r2SCAN+rVV10 predicts that amorphous Zr47Al31Hf11Y11 oxynitride with 12% N (remark: a learned potential made the glass) has a phonon contribution to the entropy at 300 K of 2.12 k_B per atom and a zero point energy E_ZP of 73.8 meV per atom.